Calculated properties

[PBEsol] ZrNiSi (P-62m): enthalpy of formation = -0.91 eV atom⁻¹
[HSE06] Be2Hg5Te7 (R3m) (remark: doubtful: it includes the strain energy of another functional's geometry): enthalpy of formation = -0.26 eV atom⁻¹
[r2SCAN+rVV10] sodium copper titanium sulfide (NaCuTiS3) (Pnma, orthorhombic): enthalpy of formation = -1.25 eV atom⁻¹
[r2SCAN-L] Fe2P-type Pt2Ge (P-62m, hexagonal): enthalpy of formation = -0.31 eV atom⁻¹
[r2SCAN] WNi9Sb2 (P4/mmm): enthalpy of formation = -0.04 eV atom⁻¹
[r2SCAN] Au4Sb2O5 (Pnna, orthorhombic): enthalpy of formation = -0.56 eV atom⁻¹
[r2SCAN+rVV10] YCI (C2/m): enthalpy of formation = -1.06 eV atom⁻¹
[r2SCAN] scandium iron silicide (Sc2Fe3Si) (P6_3/mmc, hexagonal): enthalpy of formation = -0.43 eV atom⁻¹
[r2SCAN+rVV10] Zr2VWCo2Si4 (C222, orthorhombic): enthalpy of formation = -0.48 eV atom⁻¹
[PET-OMAD-S (machine-learned potential)] strontium lead selenide (SrPbSe2) (P4/mmm, tetragonal): enthalpy of formation = -1.31 eV atom⁻¹
[r2SCAN] Hf-Co-Pt compound Hf6Co5Pt (Cmmm, orthorhombic): enthalpy of formation = -0.51 eV atom⁻¹
[r2SCAN] body-centered cubic sulphur hexafluoride: enthalpy of formation = -1.91 eV atom⁻¹
[r2SCAN] Ir-Pd-Pt compound IrPd4Pt4 (I4/mmm, tetragonal): enthalpy of formation = 0.03 eV atom⁻¹
[r2SCAN] InAlPSb (P-4m2): enthalpy of formation = -0.32 eV atom⁻¹
[PBEsol] V-Ta compound V2Ta (P-3m1, trigonal): enthalpy of formation = 0.07 eV atom⁻¹
[PBEsol] Ba-Sr-Mg compound BaSr3Mg4 (Im-3m, cubic): enthalpy of formation = -0.06 eV atom⁻¹